Compound	Symmetry	Method	Result
GaPd<sub>2</sub>Y	No. 62	DFT-r2SCAN	modulus of elasticity in shear 34.5 GPa; Young's modulus of elasticity 94.5 GPa; Poisson's ratio 0.37; ρ<sub>calc</sub> 8.47 g/cm³; bulk modulus of elasticity 117 GPa; elastic anisotropy (universal index) 0.51
Os<sub>12</sub>GeSi<sub>11</sub>	No. 143	DFT-r2SCAN	modulus of elasticity in shear 86 GPa; Young's modulus of elasticity 229 GPa
AlCuSc	No. 189	DFT-r2SCAN	modulus of elasticity in shear 50.0 GPa; Young's modulus of elasticity 129 GPa; Poisson's ratio 0.29; ρ<sub>calc</sub> 4.55 g/cm³; bulk modulus of elasticity 104 GPa; elastic anisotropy (universal index) 5.7
SnHfLu<sub>2</sub>S<sub>6</sub>	No. 12	r2SCAN+rVV10	modulus of elasticity in shear 33 GPa; Young's modulus of elasticity 80 GPa